Simulation summary

Sr$_3$YCoO$_6$ in #167 | r2SCAN+U | electron mass (in the ab plane) 9.0 m_e | electron mass (along c) 6.4 m_e
La$_2$Si$_2$O$_7$ (lanthanum pyrosilicate) in #14 | r2SCAN meta-GGA | electron mass (at 6° from a) 0.59 m_e | electron mass (at 6° from the normal to the ab plane) 0.82 m_e | electron mass (along b) 0.85 m_e
Rb3Sc3HfSe8 in R-3m | r2SCAN+rVV10 | electron mass (in the ab plane) 0.60 m_e | electron mass (along c) 1.3 m_e
LaCuSnS$_3$ in #11 | r2SCAN meta-GGA | electron mass (along b) 0.47 m_e | electron mass (along a) 0.77 m_e | electron mass (normal to the ab plane) 3.2 m_e